Simulation summary

When In3Ga3P4As2 (P3m1) is calculated with DFT (PBEsol), the lowest optical phonon at the zone centre (negative if imaginary) is 32.52 cm⁻¹, the mean lattice thermal conductivity at 300 K is 15.87 W/(m K), the lattice thermal conductivity across the c axis at 300 K is 18.81 W/(m K) and the mean lattice thermal conductivity at 300 K with a single isotope of each element is 16.04 W/(m K).

We ran DFT (PBEsol) on tetragonal Ga$_{2}$CuAsS$_{2}$ (I-4m2, tetragonal) (-2% uniaxial strain along [100]) and found that its lowest optical phonon at the zone centre (negative if imaginary) is 68.06 cm⁻¹.